Task: estimate the r2SCAN result for orthorhombic Cu2SiSeS2 (space group Imm2) (300 K).
Answer: upper cut-off frequency enclosing 50% of the integrated spectral thermal conductivity κ(ω) 34 1/cm and upper cut-off frequency enclosing 90% of the integrated spectral thermal conductivity κ(ω) 110 1/cm

Task: estimate the r2SCAN+U result for triclinic SrCo2(PO4)2 (space group P-1) (300 K).
Answer: upper cut-off frequency enclosing 50% of the integrated spectral thermal conductivity κ(ω) 44 1/cm and upper cut-off frequency enclosing 90% of the integrated spectral thermal conductivity κ(ω) 107 1/cm

Task: estimate the r2SCAN result for monoclinic Al2Se3 (space group Cc) (300 K).
Answer: upper cut-off frequency enclosing 50% of the integrated spectral thermal conductivity κ(ω) 37 1/cm and upper cut-off frequency enclosing 90% of the integrated spectral thermal conductivity κ(ω) 105 1/cm

Task: estimate the r2SCAN result for cubic Pr2O3 (600 K).
Answer: upper cut-off frequency enclosing 50% of the integrated spectral thermal conductivity κ(ω) 44 1/cm and upper cut-off frequency enclosing 90% of the integrated spectral thermal conductivity κ(ω) 106 1/cm

Q: What does r2SCAN give for rhombohedral Sr6Cr9O2S22 (space group R-3) (600 K)?
A: The upper cut-off frequency enclosing 50% of the integrated spectral thermal conductivity κ(ω) is 36 1/cm and the upper cut-off frequency enclosing 90% of the integrated spectral thermal conductivity κ(ω) is 117 1/cm.

Q: What does r2SCAN give for 2H-CuScO2 (300 K)?
A: The upper cut-off frequency enclosing 50% of the integrated spectral thermal conductivity κ(ω) is 67 1/cm and the upper cut-off frequency enclosing 90% of the integrated spectral thermal conductivity κ(ω) is 235 1/cm.

Q: What does r2SCAN give for monoclinic NbSb3O8 (space group Pc) (600 K)?
A: The upper cut-off frequency enclosing 50% of the integrated spectral thermal conductivity κ(ω) is 57 1/cm and the upper cut-off frequency enclosing 90% of the integrated spectral thermal conductivity κ(ω) is 298 1/cm.

Task: estimate the r2SCAN+rVV10 result for hexagonal WMo3Te2Se6 (space group P-6m2) (300 K).
Answer: upper cut-off frequency enclosing 50% of the integrated spectral thermal conductivity κ(ω) 64 1/cm and upper cut-off frequency enclosing 90% of the integrated spectral thermal conductivity κ(ω) 115 1/cm